Calculated properties

Sn2Zn2Se3Te [Cm] by HSEsol => unit-cell volume 436.1 Å³, number of atoms in the cell 16
Ag2 Li2 Pd1 [R-3m] by rev-vdW-DF2 => cell volume V (hexagonal axes) 230.7 Å³, number of atoms in the cell 15, volume per atom 15.38 Å³
Ge2 Lu1 O7 Sc1 [C2] by MACE-MPA-0 (machine-learned potential) => volume of the conventional unit cell 290.9 Å³, number of atoms in the cell 22, volume per atom 13.22 Å³
SiNH [P213] by PBE => cell volume V 113.6 Å³, number of atoms in the cell 12, volume per atom 9.470 Å³
Al2 Cu4 Pd1 [R-3m] by r2SCAN => cell volume (hexagonal axes) 266.5 Å³, number of formula units Z 3
CeRuC2 [Amm2] by r2SCAN => unit cell volume 112.4 Å³, number of atoms in the cell 8
K3 Na1 O8 Os2 [P-3m1] by r2SCAN => unit-cell volume (14 atoms) 234.5 Å³, volume per atom 16.75 Å³
Na1 O8 Ta3 [P2$_1$/c] by r2SCAN => cell volume 580.8 Å³, number of formula units Z 4, volume per atom 12.10 Å³
Al2 As1 N1 [P4/mmm] by r2SCAN => unit cell volume 54.07 Å³, number of formula units Z 1
AlCl3 [C2/m] by PBEsol+D3 => volume of the conventional unit cell 334.2 Å³, number of atoms in the cell 16, volume per atom 20.89 Å³
C1 Cl3 F3 Si1 [C2/m] by HSE06+D3 => unit cell volume 704.7 Å³, number of formula units Z 4
Cs4 Pa1 S12 U3 [Im-3m] by r2SCAN+rVV10 => unit cell volume 1146 Å³, number of formula units Z 2, volume per atom 28.65 Å³
BaCuAuF6 [C2] by HSE03 => unit cell volume 306.5 Å³, number of formula units Z 2
As2 Ge2 Mg2 P1 Sb1 [C2] by r2SCAN => volume of the unit cell (16 atoms) 407.3 Å³
Bi1 Cs2 F6 Rb1 [Fm-3m] by r2SCAN => cell volume V 944.8 Å³, number of atoms in the cell 40
C$_{22}$H$_{24}$S$_2$ [P-1] by r2SCAN+D3(BJ) => unit-cell volume (48 atoms) 436.6 Å³, volume per atom 9.095 Å³